* La3MgAlS7 (P63), Mg on Al's site: HSE06 (1+/1-) transition level above the valence band 0.60 eV, (1+/1-) transition level below the conduction band 2.77 eV
* rhombohedral HfCo3 (R-3m), double counting: fixed, kelvin: 600: r2SCAN+DMFT at 600 K with a fixed double counting, paramagnetic E_g (DMFT, paramagnetic) 0.0 eV
* Pd8SbP2 (C2/m), (100) surface, 7.1 Å film: HSEsol E_vac − E_F 4.84 eV
* In2Al2PAs3 (P-4m2): HSE06 lowest optical-branch frequency at the BZ center (negative for an imaginary mode) 60.88 cm-1
* cubic Ba4CrNb3O12 (Im-3m): r2SCAN+U net magnetic moment μ 0.05 μ_B/atom
* monoclinic Sr3Mg2Bi4 (C2/m): r2SCAN+rVV10 ε_2 at 0.5 eV excluding the intraband (Drude) term 14, ε_2 at 0.75 eV excluding the intraband (Drude) term 16, ε_2 at 1 eV excluding the intraband (Drude) term 12, ε_2 at 1.25 eV excluding the intraband (Drude) term 9.9, ε_2 at 1.5 eV excluding the intraband (Drude) term 6.5, ε_2 at 2 eV excluding the intraband (Drude) term 7.5
* hexagonal AuIrS2 (P6_3/mmc): r2SCAN Au c-axis RMS displacement at 298 K 0.059 angstrom, root-mean-square displacement of gold perpendicular to the c axis at 298 K 0.126 angstrom, Ir c-axis RMS displacement at 298 K 0.053 angstrom, root-mean-square displacement of iridium perpendicular to the c axis at 298 K 0.054 angstrom, S c-axis RMS displacement at 298 K 0.056 angstrom, root-mean-square displacement of sulfur perpendicular to the c axis at 298 K 0.066 angstrom
* monoclinic Ti3ZnC (C2/m): r2SCAN ε_2 at 3 eV excluding the intraband (Drude) term 13, ε_2 at 5 eV excluding the intraband (Drude) term 8.2
* VFe5Al4 (P4/mmm): r2SCAN volume-normalised absorption cross-section of a small spherical particle in water over 400–700 nm 11 μm²/μm³, volume-normalised absorption cross-section of a small spherical particle in water over 700–1350 nm 4.0 μm²/μm³
* rhombohedral Sc2FeCo3 (R-3m): PBEsol lattice constant a 4.874 angstrom, c 11.41 angstrom, density ρ 6.844 g/cm³, average nearest-neighbor distance ⟨d_NN⟩ 2.494 angstrom, shortest Fe–neighbor distance in the first coordination shell 2.366 angstrom, maximum first-shell bond length around iron 2.366 angstrom
* cubic Sc6Rh7Ga16 (Fm-3m): r2SCAN electric field gradient V_zz at Sc 3.72 ×10²¹ V/m², Sc-site field-gradient asymmetry parameter 0.00, absolute value of eQV_zz/h at the scandium nucleus 19.8 MHz, max. NQR freq. (Sc) 4.24 MHz
* orthorhombic Y2NiPd (Pmc2_1): r2SCAN (ρλ)_max (worst transport axis) 22.4 ×10⁻¹⁶ Ω m²